1. RbCaF3 (space group Pm-3m): DFT-r2SCAN volume of the unit cell (5 atoms) 88.10 Å³